Simulation summary

1. sulvanite Cu$_{3}$NbSe$_{4}$ (P$\bar{4}$3m, no. 215): HSE06 hybrid DFT p-type Fermi surface complexity factor calculated with the HSE06 hybrid functional 2.0, smallest eigenvalue of the HSE06 hole effective mass tensor 0.73 m₀, m$_{h}$* in the heaviest direction (HSE06) 0.73 m₀, minimum same-k energy spacing between the topmost valence band and the next near the valence band maximum in HSE06 0.00 eV, assured valence-band Fermi surface complexity factor N$_{v}$*K* from HSE06 2.0, assured HSE06 hole DOS effective mass 1.17 m₀